formula	symmetry	case	theory	result
ReLiNaBr6	P-31c	-	r2SCAN+rVV10 shifted to the HSE06 gap	calculated energy difference ΔE (absorption onset minus band gap) 0.10 eV; direct absorption edge (α = 10 μm⁻¹) 2.99 eV; direct contribution to the absorption coefficient at 589 nm 0.00 per μm; ideal solar cell efficiency η (thickness L = 0.5 μm, direct absorption) 6.4 %
AgYSrS3	C2/m	p-type transport	HSE06 + spin-orbit coupling	Seebeck coefficient S at T = 300 K and doping concentration 1e+18 cm⁻³ 506 μV/K; Seebeck coefficient S at T = 300 K and doping concentration 1e+19 cm⁻³ 310 μV/K; Seebeck coefficient S at T = 300 K and doping concentration 1e+20 cm⁻³ 124 μV/K; Seebeck coefficient S at T = 300 K and doping concentration 1e+21 cm⁻³ 10 μV/K
ZrHoSb	I4/mmm	-	r2SCAN+rVV10	absorptive part of the interband relative permittivity at 0.5 eV 46; absorptive part of the interband relative permittivity at 0.75 eV 36; absorptive part of the interband relative permittivity at 1 eV 24; absorptive part of the interband relative permittivity at 1.25 eV 16; absorptive part of the interband relative permittivity at 1.5 eV 13; absorptive part of the interband relative permittivity at 2 eV 13
ordered MgS0.5Se0.25Te0.25	Cm	-	PBEsol	lowest zone-centre optic mode frequency (negative when imaginary) 84.21 cm⁻¹
SnPt2Ba5	I4/mcm	-	r2SCAN	net spin moment 0.03 Bohr magnetons per atom
Zr2TeSe2	C2/c	-	HSE06	calculated E_gap 0.00 eV
Pt5Pd4Ge4	I4/m	-	r2SCAN	R(450 nm) 48 %; R(550 nm) 50 %; R(633 nm) 52 %; R(650 nm) 53 %
UAgRbSe3	Cmcm	-	r2SCAN+rVV10	ρ 6.51 g/cm3
AlF3	P4/nmm	interstitial F, in the growth that favours it most	r2SCAN with HSE06 band edges	formation energy (E_F = E_g/2) 1.17 eV
KUVCl6	P-31c	-	r2SCAN+U+rVV10	absolute difference between majority- and minority-spin VBM energies 3.89 eV; opposite-spin conduction band edge above the CBM 0.57 eV
ordered In0.5Ga0.25Al0.25N	P-42m	Sn at the Ga position (SnGa), 1 out of 4	PET-OMat-S (machine-learned potential)	ΔE_sub 1.33 eV
Yb3Ga8	Immm	-	r2SCAN	Re ε_r at 633 nm wavelength 6.7; absorptive part ε_2 of the complex permittivity for 633 nm light 22